Y5Rh2Pd [I4/mcm] | r²SCAN | electrons per atom (filled shells, Y 4d): 1.9 | band centre from the Fermi level (filled shells, Y 4d): -2.02 eV | electrons per atom (filled shells, Rh 4d): 8.4 | band centre from the Fermi level (filled shells, Rh 4d): -2.68 eV | electrons per atom (filled shells, Pd 4d): 9.3 | band centre from the Fermi level (filled shells, Pd 4d): -3.13 eV